First-principles data

According to r²SCAN, La3YGe2 [No. 71] has a C44 of 26.1 GPa, a C55 of 23.9 GPa and a C66 of 37.4 GPa.
According to r²SCAN, La2YSc [No. 47] has a C11 of 61.1 GPa, a C12 of 31.1 GPa, a C13 of 7.3 GPa, a C22 of 43.8 GPa, a C23 of 31.8 GPa and a C33 of 59.6 GPa.
At the r²SCAN level, Ta6Mo5Fe [Immm] shows a C44 of 72.9 GPa, a C55 of 127 GPa and a C66 of 71.8 GPa.
At the r²SCAN level, CaCu6Si2 [No. 123] shows a C11 of 211 GPa, a C12 of 32.1 GPa, a C13 of 98.5 GPa, a C33 of 193 GPa, a C44 of 80.2 GPa and a C66 of 22.4 GPa.